{"compound": "In4PAs3", "space_group": "R3m", "method": "MACE-MPA-0 (machine-learned potential)", "volume of the unit cell (hexagonal axes, 24 atoms) [Å³]": 693.6}
{"compound": "zinc oxide (ZnO)", "space_group": "#194", "method": "PBE+D4", "unit cell volume [Å³]": 56.74, "number of atoms in the cell": 4}
{"compound": "Zr5Si4", "space_group": "#193", "method": "r²SCAN", "unit cell volume [Å³]": 330.8, "number of formula units Z": 2}
{"compound": "TiNbHfN3", "space_group": "#44", "method": "PBEsol", "unit-cell volume (12 atoms) [Å³]": 125.3, "volume per atom [Å³]": 10.44}
{"compound": "BaRbP", "space_group": "#216", "method": "SCAN", "volume of the unit cell (Z = 4) [Å³]": 472.3}
{"compound": "Sn4Cu3PdSr2", "space_group": "#115", "method": "r²SCAN", "unit cell volume (10 atoms) [Å³]": 224.6}
{"compound": "CoNi2Se4", "space_group": "#12", "method": "r²SCAN", "unit cell volume [Å³]": 233.7, "number of atoms in the cell": 14}
{"compound": "α-PbO2-type titanium dioxide", "method": "SevenNet-l3i5+D3(BJ) (machine-learned potential)", "cell volume V (12 atoms) [Å³]": 123.9}
{"compound": "SnSi2O6", "space_group": "#21", "method": "rigid-ion Morse (force field)", "volume of the conventional unit cell (Z = 2) [Å³]": 302.5, "volume per atom [Å³]": 16.81}
{"compound": "NiTi2", "space_group": "Fm-3m", "method": "PBEsol", "unit-cell volume (Z = 4) [Å³]": 192.4}
{"compound": "TiNi2S4", "space_group": "#12", "method": "r²SCAN", "unit cell volume (Z = 2) [Å³]": 225.7}
{"compound": "Ru5Pt3", "space_group": "P-6m2", "method": "PBEsol", "cell volume [Å³]": 111.8, "number of formula units Z": 1}
{"compound": "Sc2InN3", "space_group": "Immm", "method": "PET-MAD-S 1.6 (machine-learned potential)", "unit cell volume (Z = 2) [Å³]": 141.2}
{"compound": "BiSb3SeTe5", "space_group": "#8", "method": "PET-OMat-S+D3(BJ) (machine-learned potential)", "cell volume V (20 atoms) [Å³]": 625.5}
{"compound": "lithium tungstate (Li2WO4)", "space_group": "#148", "method": "HSE06", "conventional cell volume (hexagonal axes, Z = 18) [Å³]": 1725}
{"compound": "Sr3LaC2N4F5", "space_group": "#8", "method": "r²SCAN", "unit cell volume (Z = 2) [Å³]": 431.1, "volume per atom [Å³]": 14.37}
{"compound": "In2KRbCl8", "space_group": "#82", "method": "r2SCAN+rVV10", "conventional cell volume [Å³]": 721.9, "number of atoms in the cell": 24}
{"compound": "copper germanate (CuGeO3)", "space_group": "#62", "method": "r2SCAN+U", "volume of the conventional unit cell [Å³]": 225.4, "number of atoms in the cell": 20}
{"compound": "PNO2Cl6", "space_group": "#12", "method": "optB88-vdW", "cell volume V [Å³]": 387.8, "number of formula units Z": 2}
{"compound": "C12H10Br2CdN4S2", "space_group": "C2/c", "method": "r2SCAN+rVV10", "cell volume (124 atoms) [Å³]": 1517}
{"compound": "Pt5Zn6", "space_group": "Immm", "method": "r²SCAN", "volume of the conventional unit cell (Z = 2) [Å³]": 327.6}
{"compound": "ZnPtSc", "space_group": "#189", "method": "HISS+SOC", "volume of the conventional unit cell [Å³]": 156.2, "number of formula units Z": 3}
{"compound": "Al2GaCa", "space_group": "#62", "method": "r²SCAN", "volume of the unit cell [Å³]": 348.3, "number of atoms in the cell": 16, "volume per atom [Å³]": 21.77}
{"compound": "GaAuDy", "space_group": "#62", "method": "PBE", "conventional cell volume (12 atoms) [Å³]": 250.6, "volume per atom [Å³]": 20.88}
{"compound": "In3Au3Ba", "space_group": "#59", "method": "r²SCAN", "unit-cell volume [Å³]": 339.6, "number of formula units Z": 2}
{"compound": "BGSe (BaGa4Se7)", "space_group": "#7", "method": "optB86b-vdW", "unit-cell volume [Å³]": 635.3, "number of formula units Z": 2}
{"compound": "ordered PbS0.25Te0.75", "space_group": "#123", "method": "GFN1-xTB (tight binding)", "volume of the conventional unit cell [Å³]": 228.1, "number of atoms in the cell": 8}
{"compound": "Ni5Pt4Fe2Co", "space_group": "#25", "method": "LDA", "unit cell volume (Z = 1) [Å³]": 143.1}
{"compound": "LiAlZr2O6", "space_group": "Pmm2", "method": "SevenNet-l3i5+D3(BJ) (machine-learned potential)", "conventional cell volume [Å³]": 129.4, "number of atoms in the cell": 10}
{"compound": "Bi4Si3Se12", "space_group": "I-43d", "method": "r2SCAN+rVV10", "volume of the conventional unit cell (76 atoms) [Å³]": 2152}
{"compound": "Au6Si", "space_group": "#148", "method": "PBEsol", "unit-cell volume (hexagonal axes) [Å³]": 352.6, "number of formula units Z": 3, "volume per atom [Å³]": 16.79}
{"compound": "Co3NiSi2", "space_group": "P-4m2", "method": "PET-OMat-S (machine-learned potential)", "cell volume V [Å³]": 73.57, "number of atoms in the cell": 6, "volume per atom [Å³]": 12.26}